Calculations on tetragonal YCuSe2 (P-42_1m) with r2SCAN meta-GGA yield an in-plane (ab) hole effective mass of 1.2 m₀ and a hole effective mass along [001] of 0.75 m₀. Calculations on monoclinic Cs2CeSnSe4 (P2/m) with r2SCAN+rVV10 yield a hole effective mass m_h* at 4° from [100] of 0.50 m₀, a hole effective mass along b of 2.1 m₀ and an effective mass of holes at 4° to the ab-plane normal of 3.9 m₀. Calculations on orthorhombic magnesium sulfate (MgSO4) (Cmcm) with r2SCAN meta-GGA yield a hole effective mass along [100] of 1.4 m₀, a hole effective mass along b of 3.2 m₀ and a hole effective mass along [001] of 3.4 m₀. Calculations on Rb3CuMg2Cl9 (C2/m) with r2SCAN+rVV10 yield a hole effective mass along b of 0.98 m₀.